First-principles data

Cu2SnO3 (space group P-1) by r²SCAN => unit-cell volume (12 atoms) 161.8 Å³
ordered GeS1.25Te0.75 (space group P3m1) by LDA => cell volume V 255.7 Å³, number of atoms in the cell 12
Zr2PtGa2 (space group P4/mbm) by r²SCAN => cell volume V 178.2 Å³, number of formula units Z 2, volume per atom 17.82 Å³
CdGeSn4S3Se3 (space group P2/m) by GGA-PBEsol => volume of the unit cell (12 atoms) 282.4 Å³
Ti5HfN6 (space group P-3m1) by r²SCAN => unit cell volume (Z = 1) 118.2 Å³
BaS (barium sulfide) (space group P63/mmc) by r²SCAN => unit cell volume (4 atoms) 134.1 Å³
La2ScAlO6 (space group I4/m) by r²SCAN => unit cell volume 240.6 Å³, number of atoms in the cell 20
Cs3Bi2Br6Cl3 (space group P-3m1) by r²SCAN+rVV10 => volume of the conventional unit cell 502.3 Å³, number of atoms in the cell 14